Calculated properties

We ran DFT-PBEsol on intermetallic La₂PtCu₃ (space group Imm2, orthorhombic) and found that its E_f is -0.43 eV per atom.

When the niobium gallium arsenide Nb₅Ga₂As (space group I4/mcm, tetragonal) is calculated with DFT (r2SCAN), the ε1 at 633 nm is 4.6 and the imaginary part of the relative permittivity at 633 nm is 21.